{"formula": "In6P3SbAs2", "sg": "P31m", "xc": "MACE-MPA-0+D3(BJ) (machine-learned potential)", "unit cell volume (12 atoms) [Å³]": 336.6}
{"formula": "PbTaSeS", "sg": "C2/m", "xc": "MACE-MPA-0 (machine-learned potential)", "unit cell volume (Z = 8) [Å³]": 755.8}
{"formula": "Pd2NiGa", "sg": "Pmm2", "xc": "LDA", "unit cell volume [Å³]": 52.27, "number of formula units Z": 1}
{"formula": "GaLiRbCsAs2", "sg": "Pbcm", "xc": "HSE06+D3", "unit cell volume [Å³]": 1227, "number of atoms in the cell": 48}
{"formula": "Al2NaS3I", "sg": "Cm", "xc": "PET-MAD-S 1.6 (machine-learned potential)", "unit cell volume [Å³]": 371.2, "number of formula units Z": 2}
{"formula": "Bi3Sc10Sb5Te2", "sg": "Amm2", "xc": "r2SCAN", "unit cell volume [Å³]": 1041, "number of formula units Z": 2, "volume per atom [Å³]": 26.02}
{"formula": "ZnSiN2", "sg": "P3m1", "xc": "PBE", "unit cell volume (Z = 1) [Å³]": 43.10}
{"formula": "Cu3AgMo2Ta2", "sg": "P4mm", "xc": "PBEsol", "unit cell volume (Z = 1) [Å³]": 119.2}
{"formula": "Ge2MoTe4", "sg": "C2/m", "xc": "r2SCAN", "unit cell volume (14 atoms) [Å³]": 409.8}
{"formula": "In2AsPS6", "sg": "Imm2", "xc": "PBEsol", "unit cell volume [Å³]": 465.2, "number of formula units Z": 2}
{"formula": "IrPS", "sg": "P213", "xc": "PET-OMat-S+D3(BJ) (machine-learned potential)", "unit cell volume (12 atoms) [Å³]": 179.3, "volume per atom [Å³]": 14.94}
{"formula": "Ag2In3Bi", "sg": "Fmm2", "xc": "SevenNet-l3i5 (machine-learned potential)", "unit cell volume [Å³]": 595.7, "number of formula units Z": 4}
{"formula": "silver(I) oxide (Ag2O)", "sg": "Cmcm", "xc": "r2SCAN+D4", "unit cell volume (12 atoms) [Å³]": 185.7}
{"formula": "Al2K2SeS3", "sg": "P1", "xc": "HSE06", "unit cell volume [Å³]": 227.6, "number of formula units Z": 1}
{"formula": "cubic zinc sulphide", "xc": "LDA", "unit cell volume (8 atoms) [Å³]": 148.5}
{"formula": "Ni3V13", "sg": "P4/mmm", "xc": "MACE-MPA-0 (machine-learned potential)", "unit cell volume (16 atoms) [Å³]": 206.5}
{"formula": "InAlAg2La", "sg": "P4/mmm", "xc": "MACE-MPA-0 (machine-learned potential)", "remark": "doubtful: it relaxed to a cell whose proportions differ from the given one's by over 8%", "unit cell volume (Z = 2) [Å³]": 236.2}
{"formula": "ZnScH", "sg": "P4/mmm", "xc": "r2SCAN", "unit cell volume [Å³]": 37.62, "number of atoms in the cell": 3, "volume per atom [Å³]": 12.54}
{"formula": "AuI", "sg": "P63mc", "xc": "r2SCAN", "unit cell volume (4 atoms) [Å³]": 135.1}
{"formula": "Mg3Cs3BrCl8", "sg": "Cm", "xc": "PBEsol", "unit cell volume (30 atoms) [Å³]": 817.6}
{"formula": "ZrHfN2O", "sg": "I4mm", "xc": "MACE-MPA-0+D3(BJ) (machine-learned potential)", "unit cell volume (10 atoms) [Å³]": 175.7, "volume per atom [Å³]": 17.57}
{"formula": "CsHf8Ti16C16S12", "sg": "P-6m2", "xc": "r2SCAN", "unit cell volume [Å³]": 812.5, "number of formula units Z": 1}
{"formula": "TiKSe2", "sg": "R-3m", "xc": "PBE", "unit cell volume (hexagonal axes) [Å³]": 292.7, "number of atoms in the cell": 12}
{"formula": "Sc3IrGa3Si2", "sg": "P-62m", "xc": "r2SCAN", "unit cell volume (9 atoms) [Å³]": 152.0}